formula  symmetry  functional  result
GaAl3As4  #215  r²SCAN+rVV10  volume of the unit cell 181.4 Å³; number of formula units Z 1; volume per atom 22.68 Å³
TiMnIrSn  #216  HSE06  volume of the unit cell (Z = 4) 236.4 Å³; volume per atom 14.77 Å³
In2GaAlSb2As2  #25  RPBE  volume of the unit cell 244.8 Å³; number of atoms in the cell 8; volume per atom 30.60 Å³
PbLu2F8  C2/m  r²SCAN  volume of the unit cell (Z = 2) 284.7 Å³
MnFe8Pt2Ni  #25  PET-OMat-S (machine-learned potential)  volume of the unit cell 148.3 Å³; number of atoms in the cell 12
ZnHfN2  P3m1  HSE06  volume of the unit cell 48.41 Å³; number of atoms in the cell 4
Sr5ZnSn2N2  #123  r²SCAN  volume of the unit cell (Z = 1) 263.0 Å³
Li8LaMg48Sc7O64  I4/mmm  r²SCAN  volume of the unit cell (Z = 2) 2435 Å³; volume per atom 9.510 Å³
2H-CuScO2  #194  AM05  volume of the unit cell (8 atoms) 101.3 Å³
MnCo2N  #5  r²SCAN  volume of the unit cell 162.6 Å³; number of formula units Z 4
Mo(SO4)2  #2  r²SCAN+U+rVV10  volume of the unit cell (11 atoms) 142.0 Å³
matlockite-type BaIF  -  GGA-PBE  volume of the unit cell 182.2 Å³; number of formula units Z 2
KBaLaWO6  #216  r²SCAN  volume of the unit cell 635.1 Å³; number of formula units Z 4; volume per atom 15.88 Å³
H2Te2O3F4  #43  r²SCAN+rVV10  volume of the unit cell (Z = 8) 1117 Å³
Ca2ZnSbP  #11  r²SCAN+rVV10  volume of the unit cell (Z = 2) 262.6 Å³
Al3B2P3As2  #160  MACE-MPA-0 (machine-learned potential)  volume of the unit cell (hexagonal axes, Z = 3) 541.7 Å³; volume per atom 18.06 Å³
Tb3As2S  #71  r²SCAN  volume of the unit cell (12 atoms) 284.0 Å³
BaMg4Si3  #123  PET-OMAD-S (machine-learned potential)  volume of the unit cell 179.3 Å³; number of atoms in the cell 8
TaW2Cu  #216  GGA-PBEsol  volume of the unit cell (16 atoms) 244.4 Å³
Nb2MoRu  #225  r²SCAN  volume of the unit cell (16 atoms) 258.9 Å³; volume per atom 16.18 Å³
BiRuO3  #161  vdW-DF-C09  volume of the unit cell (hexagonal axes, 30 atoms) 360.3 Å³
Ga3SiCN3  #6  mBEEF  volume of the unit cell (8 atoms) 88.04 Å³
KTi2H7  Amm2  r²SCAN  volume of the unit cell (Z = 2) 232.2 Å³
Sb2O3  #227  r²SCAN+D4  volume of the unit cell 1386 Å³; number of formula units Z 16